Simulation summary

BaNi2TiO6 (I4/mcm) was studied in r2SCAN+U, where its density equals 4.97 g/cm³, its energy above competing phases equals 292 meV/atom and its states at Fermi level equals 0.13 per eV per atom.
the cubic LaSe(100)/half-Heusler YPtSb(100) interface was studied in r2SCAN+rVV10 (remark: this method failed a lab check: work of separation), where its work of separation equals 1.06 J/m².
Within HSE, a neutral Cl vacancy in BeCu2Cl4 (I-42m) (35-atom supercell, referenced to the pure elements) (remark: doubtful: it includes the strain energy of another functional's geometry) is found to have a formation energy of 4.14 eV.
Within r²SCAN, MgCuAu4Zn2 (R-3m) is found to have a bulk modulus of 127 GPa.